Calculated properties

With PBEsol+DMFT, we obtain for Ba2PtPdPb4 [Amm2, orthorhombic] a Sommerfeld coefficient γ of 6.152 mJ/(mol K²).